Simulation summary

HSE06 with spin–orbit coupling predicts that the cesium molybdenum sulfide CsMo$_3$S$_3$ in P6$_3$/m has an intrinsic carrier concentration n$_i$ at room temperature of 3.5e+19 cm^-3, an intrinsic carrier concentration n$_i$ at T = 600 K of 5.3e+19 cm^-3 and an intrinsic carrier concentration n$_i$ at T = 900 K of 7.2e+19 cm^-3. r2SCAN gives La$_2$Ag$_2$Au$_3$ intermetallic in Cmcm an average partial charge on lanthanum by Bader partitioning of 1.65 e, an average partial charge on silver by Bader partitioning of -0.23 e and an average partial charge on gold by Bader partitioning of -0.95 e. r²SCAN and r²SCAN+U predicts that Co1 La1 O6 Se1 in P312 (remark: signs depend on the cell's orientation) has a linear electrooptic coefficient r22 (electronic only) of -0.53 pm/V and a linear electrooptic coefficient r41 (electronic only) of 0.00 pm/V. HSE06 gives S on Al's site in chalcopyrite CuAlS2 in I-42d an acceptor ionization energy (0/-1) of 1.12 eV, a (0/-1) charge transition level below the CBM of 2.04 eV, a (-1/-2) charge transition level above the VBM of 1.71 eV and a (-1/-2) charge transition level below the CBM of 1.44 eV. r2SCAN predicts that Mo2N in Pbcn has a modulus of elasticity in shear of 122 GPa, a modulus of elasticity of 324 GPa, a Poisson's ratio of 0.32, a density ρ of 9.36 g cm⁻³, a bulk modulus −V(∂P/∂V) of 307 GPa and a universal anisotropy index (5G_V/G$_R$ + K$_V$/K$_R$ − 6) of 0.87. In the lab, Mo2N (fcc, Fm-3m) shows a Young's modulus of 401 GPa (film, nanoindentation). In the lab, Mo2N (phase not stated) shows a density of 9.46 g/cm³ and a bulk modulus of 301 GPa. r²SCAN+U gives Br1 Co1 O2 Sr1 in Cmcm a splitting between the top valence band and the next same-spin band of 0.29 eV. r²SCAN shifted to the HSE06 gap gives CsThReN4 in P21/m a static index of refraction (electronic only) of 2.23, a high-frequency dielectric constant of 4.96, a refractive index at 589 nm of 2.34, an optical birefringence (λ → ∞) of 0.286, a refractive-index anisotropy at 589 nm of 0.354 and a V$_d$ of 15. r2SCAN predicts that FePd in P4/nmm has a bulk resistivity times mean free path along the axis where the product is largest of 15.2 ×10⁻¹⁶ Ω m² and a current spin polarisation P of 50 %. r²SCAN+rVV10 predicts that KCaNdCl6 in P-31c has a basal-plane hole effective mass of 13 m₀ and a hole effective mass along c of 1.8 m₀. HSE06 gives the mercury gallium selenide Hg$_5$Ga$_2$Se$_8$ in P$\bar{4}$ an E$_{form}$ of -0.4 eV per atom. r2SCAN gives a (100) slab of SrCaZnIn intermetallic in F$\bar{4}$3m (terminated by half a plane of SrCa over ZnIn) a surface energy γ of 0.9 J/m2. rVV10 gives Bi4 S3 Te3 in Pmn2$_1$ an incompressibility of 23 GPa.